r2SCAN meta-GGA predicts that Rh in Fm-3m has an average linear thermal expansion coefficient at 300 K of 8.213 10⁻⁶/K, a Grüneisen constant γ at 300 K of 2.372, a Cp at 300 K of 24.83 J/(mol K) and an entropy (298.15 K) of 31.53 J/(mol K). In the lab, it shows a linear thermal expansion coefficient of 8.28 10⁻⁶/K (fcc, 293 K), a Grüneisen parameter of 2.3 (fcc, 293 K), a heat capacity of 25 J/(mol K) (at STP) and a standard entropy of 32 J/(mol K) (298 K).

r²SCAN+rVV10 predicts that Hf0.78Ta0.22Ox glass (remark: a learned potential made the glass) has a S_vib(300 K) of 2.45 k_B per atom and a zero-point energy (ZPE) of 68.7 meV atom⁻¹.